Calculated properties

According to r2SCAN, AgLaSr₂F₈ (I4/mmm) has a volume of the unit cell of 386.3 Å³ and a number of formula units Z of 2.
At the optPBE-vdW level, Hg₂Mg₃Se₂Te₃ (Imm2) shows a unit cell volume of 659.4 Å³ and a number of formula units Z of 2.
According to r2SCAN+rVV10, PdSe2 (R-3m) has a unit cell volume (hexagonal axes) of 197.5 Å³ and a number of formula units Z of 3.
At the PBEsol level, scheelite zirconium orthogermanate shows a volume of the conventional unit cell of 249.6 Å³ and a number of atoms in the cell of 24.
According to r2SCAN+rVV10, Yb₅Rb₂Si₁₂ (Immm) has a cell volume V of 798.4 Å³, a number of atoms in the cell of 38 and a volume per atom of 21.01 Å³.
According to MACE-MPA-0+D3(BJ) (machine-learned potential), KI₂ (R-3m) has a cell volume V (hexagonal axes, 18 atoms) of 1057 Å³ and a volume per atom of 58.75 Å³.
According to r2SCAN, Nb₃C₂ (P-3m1) has a conventional cell volume (20 atoms) of 259.8 Å³.
According to rev-vdW-DF2, Al₂B₄N₅As (Cm) (remark: doubtful: the cells may differ in a second way, such as a distortion that only some of them made, so their differences needn't come from the stated change) has a cell volume (24 atoms) of 225.8 Å³.